Ga₃B₂As₅ (space group Imm2, no. 44) by GGA-PBEsol => harmonic mean of the directional hole effective masses 0.139 mₑ
Sc₅GaN₆ (space group C2/m, no. 12), +1% biaxial strain in the (001) plane by GGA-PBEsol => harmonic mean of the directional hole effective masses 0.408 mₑ, total energy per atom referenced to zero strain 3.147 meV per atom, direction-averaged in-plane stress σ_ip (positive for tension) 4.713 GPa